First-principles data

formula  symmetry  system  theory  remark  result
Na5Ni6O12  P1  -  HSE06  -  computed energy gap 1.9 eV
TiO2-ZrO2-SiO2 glass (29 mol% ZrO2 and 23 mol% SiO2, balance TiO2)  -  -  r2SCAN+rVV10  a learned potential made the glass  Cahill-Pohl minimum thermal conductivity at room temperature 1.1 W/mK; Cahill minimum lattice thermal conductivity κ_min at high temperature 1.2 W/mK; vL 5.68 km/s; transverse sound speed cT 3.14 km/s
LaNi2In2  C2/m, No. 12  -  r²SCAN  -  relative increase in electrical resistivity with temperature at room temperature 0.35 % per K; 77 K resistivity 4.9 μΩ-cm; resistivity of a 8 nm nanowire along the most favorable of the three axes at room temperature 34 μΩ-cm; current-weighted electron mean free path at room temperature 6.4 nm; Drude scattering time τ at room temperature 12 fs; electronic thermal conductivity LσT at room temperature (Wiedemann–Franz) 29 W/mK
ordered MgGe0.5Si0.5N2  Pmn21, No. 31  -  AFQMC on cohesion (against r2SCAN)  -  change in cohesive energy on going from DFT to auxiliary-field QMC 0.04 eV atom⁻¹
TlHgF6  P-1, No. 2  -  r2SCAN+rVV10  -  electron mass 12° off the [011] direction 5.2 m0; electron mass 7° off the [01−1] direction 16 m0
RbBSe3  P21/c, No. 14  point defect Vac_Rb  r2SCAN+rVV10 with HSE06 band edges  further charges may be stable  acceptor level (0/-) above Ev 0.55 eV; acceptor level (0/-) below Ec 1.95 eV
Fm-3m Ag(111) grown on P2/c ScTaO4(010)  -  -  r2SCAN+rVV10  this method failed a lab check: work of separation  separation work 0.707 J m⁻²
I41md NbAs(101) on P-6m2 GaSe(0001)  -  -  r2SCAN+rVV10 with HSE06 band edges  this method failed a lab check: a barrier's change between two metals on one substrate  Schottky barrier to the conduction band 0.45 eV; Schottky barrier to the valence band 1.33 eV